Computed values

| formula | symmetry | method | magnetic moment [μB/formula unit] |
|---|---|---|---|
| RhAlSr2O6 | Fm-3m, cubic | r2SCAN | 0.00 |